PET-OMat-S (machine-learned potential) run on IrCuGe2 (Pnnm) finished: unit-cell volume = 130.1 Å³, number of atoms in the cell = 8, volume per atom = 16.26 Å³
SevenNet-0 (machine-learned potential) run on SnS (P63/mmc) finished: cell volume V = 100.3 Å³, number of formula units Z = 2
DFT (PBE) run on IrNiCuAl3 (P4mm) finished: volume of the conventional unit cell (Z = 1) = 78.33 Å³, volume per atom = 13.06 Å³
PET-OMat-S (machine-learned potential) run on GaAlNSb (P3m1) finished: unit-cell volume (Z = 1) = 73.95 Å³
MS2 run on half-Heusler TaFeSb finished: conventional cell volume (Z = 4) = 203.3 Å³
WC run on NbAu7 (Fm-3m) finished: unit cell volume (Z = 4) = 551.9 Å³
SevenNet-0 (machine-learned potential) run on lithium tantalate (C2/m) finished: cell volume (20 atoms) = 247.0 Å³
DFT (r2SCAN) run on MgHf2O5 (Cmcm) finished: cell volume V = 423.7 Å³, number of atoms in the cell = 32
PET-MAD-S 1.6 (machine-learned potential) run on Pd2GeSi (P4/mmm) finished: unit cell volume = 60.71 Å³, number of atoms in the cell = 4
DFT (r2SCAN) run on TbPt2In (P63/mmc) finished: cell volume = 161.8 Å³, number of formula units Z = 2, volume per atom = 20.22 Å³
r2SCAN+D3 run on NH4BeF3 (P21/c) finished: unit cell volume (Z = 4) = 292.3 Å³
r2SCAN+U run on Li5Fe2O8 (P2) finished: volume of the unit cell (15 atoms) = 134.2 Å³